Simulation summary

When KAgReBr5Cl (space group P1) is calculated with MACE-MPA-0 (machine-learned potential), the conventional cell volume (9 atoms) is 315.6 Å³.

We ran r2SCAN+rVV10 on Ag2BaBi2Sr (space group Pnnm, no. 58) and found that its conventional cell volume is 374.5 Å³, its number of formula units Z is 2 and its volume per atom is 31.21 Å³.

We ran r2SCAN+rVV10 on Eu3I6SnTe (space group R3m, no. 160) and found that its conventional cell volume (hexagonal axes, 33 atoms) is 1315 Å³.

We ran HSE06 on chalcopyrite As2SiZn and found that its conventional cell volume (16 atoms) is 346.6 Å³ and its volume per atom is 21.66 Å³.